Calculated properties

orthorhombic NiCoB [Fmmm] | PBEsol | cell volume (24 atoms) 201.2 Å³
Mo4HfSiN2 [P-6m2] | HSE06 | unit cell volume 108.0 Å³ | number of atoms in the cell 8
tetragonal MoGeSi [I4mm] | r2SCAN | volume of the conventional unit cell (Z = 2) 85.13 Å³
rhombohedral UBa$_{3}$O$_{6}$ [R$\bar{3}$] | PBE | unit cell volume (hexagonal axes, Z = 6) 1230 Å³
Rb2NaBiF6 [C2/m] | r2SCAN | cell volume 361.0 Å³ | number of atoms in the cell 20
tetragonal Ni$_{2}$NpGe$_{2}$ [P4/mmm] | PBEsol | volume of the unit cell 153.1 Å³ | number of formula units Z 2
triclinic BaPbSiO$_{6}$Se [P1] | r2SCAN | unit-cell volume 331.6 Å³ | number of formula units Z 2
Zr3As2 [Pnma] | r2SCAN | unit cell volume (Z = 4) 404.2 Å³